We ran r²SCAN+rVV10 on Sr2Pd3AuBi4 [P-4m2] and found that its ΔHf is -0.59 eV per atom.
When Rb3WO3F3 [R3] is calculated with DFT (r2SCAN), the ΔHf is -2.74 eV per atom.
When Cr2RhC [R-3m] is calculated with DFT (r2SCAN), the ΔHf is 0.00 eV per atom.
We ran DFT (r2SCAN) on YHg3 [P63/mmc] and found that its ΔHf is -0.43 eV per atom.
When Mn2RhGe [P4/mmm] is calculated with DFT (r2SCAN), the ΔHf is -0.36 eV per atom.
We ran DFT (PBEsol) on SnGeSi4 [Imm2] and found that its ΔHf is 0.09 eV per atom.
We ran DFT (LDA) on InAl2Te3 [C2/m] (remark: doubtful: it includes the strain energy of another functional's geometry) and found that its ΔHf is -0.30 eV per atom.
We ran DFT (r2SCAN) on Cs3Cd2SnF9 [P-3m1] and found that its ΔHf is -2.68 eV per atom.
When KLaNb2O6 [I-42m] is calculated with vdW-DF-C09, the ΔHf is -3.05 eV per atom.
When Ag2CuPt2O6 [C2/m] is calculated with r²SCAN+U, the ΔHf is -0.60 eV per atom.
We ran DFT (r2SCAN) on RbK2CdF5 [Immm] and found that its ΔHf is -2.79 eV per atom.
When potassium lead chloride (KPb2Cl5) [P21/c] is calculated with r²SCAN+D3 (remark: it relaxed far from the starting structure), the ΔHf is -1.69 eV per atom.
We ran hybrid DFT (HSE06) on Hf4GaGeSi2 [P-6m2] and found that its ΔHf is -0.50 eV per atom.
We ran r²SCAN+rVV10 on CdInAsS [R3m] and found that its ΔHf is -0.56 eV per atom.
We ran DFT (r2SCAN) on Y6Fe2Ga [Immm] and found that its ΔHf is -0.12 eV per atom.
We ran r²SCAN+D4 on Re3B [Cmcm] and found that its ΔHf is -0.24 eV per atom.
When Pt4AlSi [P4/mmm] is calculated with DFT (r2SCAN), the ΔHf is -0.86 eV per atom.
We ran DFT (r2SCAN) on K3Be2PaO6 [P-3m1] and found that its ΔHf is -2.73 eV per atom.
When K2CaSnSe4 [I-42m] is calculated with r²SCAN+rVV10, the ΔHf is -1.34 eV per atom.
When La3Cu4Al4 [I-43m] is calculated with DFT (r2SCAN), the ΔHf is -0.35 eV per atom.
We ran GAM on HfZr2VN4 [Pmmm] and found that its ΔHf is -0.83 eV per atom.
When Fe2RhPt [Pmmm] is calculated with DFT (r2SCAN), the ΔHf is -0.27 eV per atom.
We ran DFT (r2SCAN) on TiMn2Ga [Fm-3m] (remark: doubtful) and found that its ΔHf is -0.29 eV per atom.
We ran MACE-MPA-0 (machine-learned potential) on TaCo [Cmcm] and found that its ΔHf is -0.23 eV per atom.
When CsErO2 [Pbca] is calculated with r²SCAN+rVV10, the ΔHf is -2.93 eV per atom.
When Hg2AsBr [Pmma] is calculated with r²SCAN+rVV10, the ΔHf is -0.24 eV per atom.
We ran r²SCAN+rVV10 on RbBaAsI6 [P312] and found that its ΔHf is -1.07 eV per atom.
When Sc5AgSe8 [F-43m] is calculated with DFT (PBEsol), the ΔHf is -1.48 eV per atom.
We ran r²SCAN+rVV10 on Bi2SeS2 [Pnma] and found that its ΔHf is -0.45 eV per atom.
When MgHgZn2Te4 [Cm] is calculated with AM05, the ΔHf is -0.43 eV per atom.
When Mo2As3 [C2/m] is calculated with DFT (r2SCAN), the ΔHf is -0.30 eV per atom.
When Pb2SnZnSe4 [Pm] is calculated with optB88-vdW, the ΔHf is -0.48 eV per atom.